Calculated properties

When ScY$_3$CSb$_2$ (#71) is calculated with r²SCAN, the EFG tensor eigenvalue V$_{zz}$ for Sc is -12.7 ×10²¹ V/m², the Sc-site field-gradient asymmetry parameter is 0.12, the Sc quadrupolar coupling magnitude is 67.4 MHz, the highest zero-field quadrupole resonance frequency of the Sc nuclei is 14.4 MHz, the EFG tensor eigenvalue V$_{zz}$ for C is 1.09 ×10²¹ V/m² and the C-site field-gradient asymmetry parameter is 0.09. We ran r²SCAN on V$_2$MoRh$_9$ intermetallic (#160) and found that its EFG tensor eigenvalue V$_{zz}$ for Mo is -2.12 ×10²¹ V/m², its Mo-site field-gradient asymmetry parameter is 0.00, its Mo quadrupolar coupling magnitude is 1.13 MHz and its highest zero-field quadrupole resonance frequency of the Mo nuclei is 0.338 MHz. We ran r²SCAN on Fe3Co (Cmmm) and found that its EFG tensor eigenvalue V$_{zz}$ for Co is -3.21 ×10²¹ V/m², its Co-site field-gradient asymmetry parameter is 0.11, its Co quadrupolar coupling magnitude is 32.6 MHz and its highest zero-field quadrupole resonance frequency of the Co nuclei is 6.98 MHz. When the magnesium cobalt silicide Mg$_2$Co$_2$Si (#127) is calculated with r²SCAN, the EFG tensor eigenvalue V$_{zz}$ for Mg is 1.91 ×10²¹ V/m², the Mg-site field-gradient asymmetry parameter is 0.19, the Mg quadrupolar coupling magnitude is 9.18 MHz, the highest zero-field quadrupole resonance frequency of the Mg nuclei is 2.73 MHz, the EFG tensor eigenvalue V$_{zz}$ for Co is 5.30 ×10²¹ V/m² and the Co-site field-gradient asymmetry parameter is 0.44. When Mn$_2$Pd$_8$Sn intermetallic (#12) is calculated with r²SCAN, the EFG tensor eigenvalue V$_{zz}$ for Mn is -1.08 ×10²¹ V/m², the Mn-site field-gradient asymmetry parameter is 0.18, the Mn quadrupolar coupling magnitude is 8.64 MHz, the highest zero-field quadrupole resonance frequency of the Mn nuclei is 2.57 MHz, the EFG tensor eigenvalue V$_{zz}$ for Sn is -5.56 ×10²¹ V/m² and the Sn-site field-gradient asymmetry parameter is 0.45. When NbMo2Fe9 (R-3m) is calculated with r²SCAN, the EFG tensor eigenvalue V$_{zz}$ for Nb is 7.62 ×10²¹ V/m², the Nb-site field-gradient asymmetry parameter is 0.00, the Nb quadrupolar coupling magnitude is 59.0 MHz, the highest zero-field quadrupole resonance frequency of the Nb nuclei is 9.83 MHz, the EFG tensor eigenvalue V$_{zz}$ for Mo is 3.52 ×10²¹ V/m² and the Mo-site field-gradient asymmetry parameter is 0.00. We ran r²SCAN on ScNi$_4$Al$_3$ intermetallic (#166) and found that its EFG tensor eigenvalue V$_{zz}$ for Sc is -0.59 ×10²¹ V/m², its Sc-site field-gradient asymmetry parameter is 0.00, its Sc quadrupolar coupling magnitude is 3.12 MHz and its highest zero-field quadrupole resonance frequency of the Sc nuclei is 0.668 MHz. We ran r2SCAN+rVV10 on C$_8$H$_6$BrN$_3$S (#14) and found that its EFG tensor eigenvalue V$_{zz}$ for S is 16.6 ×10²¹ V/m², its S-site field-gradient asymmetry parameter is 0.89, its S quadrupolar coupling magnitude is 27.9 MHz, its highest zero-field quadrupole resonance frequency of the S nuclei is 15.7 MHz, its EFG tensor eigenvalue V$_{zz}$ for Br is 73.6 ×10²¹ V/m² and its Br-site field-gradient asymmetry parameter is 0.11.